Calculated properties

Compound, Symmetry, Method, Result
CsGa3S5, P21/c, r2SCAN+rVV10, effective hole mass along the crystallographic c axis 1.7 m_e; b-axis hole effective mass 4.5 m_e
Bi4NiS7, C2/m, r²SCAN, hole eff. mass (16° from [10−1]) 0.91 m_e; b-axis hole effective mass 2.1 m_e; hole eff. mass (20° from [101]) 2.4 m_e
NaTlIn2I4, P2/m, r2SCAN+rVV10, b-axis hole effective mass 0.25 m_e; m* of holes at 13° from the c-axis 0.30 m_e; m* of holes at 13° from the normal to (100) 0.35 m_e
FeV2O5, Cmcm, r2SCAN+U, hole effective mass along the a axis 2.0 m_e; b-axis hole effective mass 9.1 m_e; effective hole mass along the crystallographic c axis 15 m_e
Li3IrH6, Pnma, r²SCAN, b-axis hole effective mass 3.3 m_e; hole effective mass along the a axis 8.6 m_e; effective hole mass along the crystallographic c axis 15 m_e
PdInTaO6, P4_2nm, r²SCAN, effective mass of holes in the a–b plane 3.1 m_e; effective hole mass along the crystallographic c axis 18 m_e
MgP2O6, C2/c, r²SCAN, effective hole mass along the crystallographic c axis 2.1 m_e; b-axis hole effective mass 8.8 m_e; mh* normal to the bc plane 14 m_e
YF3, P63/m, r²SCAN, effective mass of holes in the a–b plane 3.7 m_e; effective hole mass along the crystallographic c axis 4.1 m_e